{"compound": "CaMgIn2", "space_group": "Fm-3m", "method": "DFT-HSE06", "volume of the unit cell (Z = 4) [Å³]": 409.8}
{"compound": "hexagonal WTiSe4", "space_group": "P-6m2", "method": "GFN1-xTB (tight binding)", "remark": "doubtful: it relaxed to a cell whose proportions differ from the given one's by over 8%", "volume of the unit cell (6 atoms) [Å³]": 112.7, "volume per atom [Å³]": 18.79}
{"compound": "tetragonal ZrO2", "space_group": "P4/n", "method": "r2SCAN+rVV10", "volume of the unit cell [Å³]": 325.8, "number of atoms in the cell": 30}
{"compound": "MgMnVO4", "space_group": "C2221", "method": "r2SCAN+U", "volume of the unit cell (Z = 8) [Å³]": 609.8, "volume per atom [Å³]": 10.89}
{"compound": "hexagonal Co6HfGe6", "space_group": "P6/mmm", "method": "SevenNet-0 (machine-learned potential)", "volume of the unit cell [Å³]": 172.5, "number of atoms in the cell": 13}
{"compound": "cubic Co", "space_group": "Fm-3m", "method": "DFT (LDA)", "volume of the unit cell [Å³]": 40.08, "number of atoms in the cell": 4}
{"compound": "ZrSiO4", "space_group": "F-43m", "method": "AM05", "volume of the unit cell [Å³]": 565.6, "number of formula units Z": 4}
{"compound": "defect chalcopyrite CdIn2Te4", "space_group": "I-4", "method": "DFT-r2SCAN", "volume of the unit cell [Å³]": 509.0, "number of formula units Z": 2, "volume per atom [Å³]": 36.36}
{"compound": "trigonal HgMgPbF6", "space_group": "P-31c", "method": "DFT-r2SCAN", "volume of the unit cell [Å³]": 281.3, "number of atoms in the cell": 18}
{"compound": "Ca3Nb3Ir6Al2Zn", "space_group": "F222", "method": "DFT-PBEsol", "volume of the unit cell (Z = 4) [Å³]": 1133}
{"compound": "tetragonal Ni4ZrHf2Sb4", "space_group": "I-42m", "method": "N12", "volume of the unit cell [Å³]": 422.8, "number of formula units Z": 2}
{"compound": "rhombohedral Ni3W", "space_group": "R-3m", "method": "HSE12s", "remark": "doubtful", "volume of the unit cell (hexagonal axes, 12 atoms) [Å³]": 156.2}
{"compound": "Ba4Hg2AsP3", "space_group": "Cm", "method": "DFT-PBEsol", "volume of the unit cell [Å³]": 596.8, "number of formula units Z": 2}
{"compound": "orthorhombic PdK2Se10", "space_group": "Pbam", "method": "DFT-HSE06", "volume of the unit cell [Å³]": 1631, "number of formula units Z": 4}
{"compound": "rhombohedral Ga3YN4", "space_group": "R3m", "method": "DFT-HSE06", "volume of the unit cell (hexagonal axes) [Å³]": 310.0, "number of formula units Z": 3, "volume per atom [Å³]": 12.92}
{"compound": "orthorhombic Al3CuNiCo", "space_group": "Amm2", "method": "EAM (force field)", "volume of the unit cell [Å³]": 160.2, "number of atoms in the cell": 12}